{"compound": "delta′-Al3Li", "method": "r2SCAN+D4", "cell volume V (4 atoms) [Å³]": 63.32}